DFT results

X1-lanthanum oxyorthosilicate, Al-for-Si substitution / r2SCAN with HSE06 band edges (remark: further charges may be stable) / ZPL energy for electron capture by the 0 charge state: 5.26 eV / Franck-Condon shift d_FC for capture of an electron by a center of charge 0: 1.33 eV / average phonon energy ⟨ħω⟩ for electron trapping at a defect of charge 0: 49 meV / lower-bound Huang-Rhys factor for capture of an electron by the defect with charge 0: 26.9 / classical electron capture barrier for charge state 0: 2.92 eV / peak emission energy E_em for electron capture at charge 0 (if radiative): 3.94 eV